First-principles data

When Te–Ga in 15 µm of silicon, doped to 1e14 cm⁻³ is calculated with VASP (PBE, full mesh), the depth of the last level below the conduction band edge is 0.276 eV and the decimal logarithm of the dark-current density J_d is -19.4 A/cm². When Te in a 3 µm thick Si layer doped to 5 × 10¹⁴ cm⁻³ is calculated with VASP (PBE, one k-point), the depth of the last level below the conduction band edge is 0.382 eV.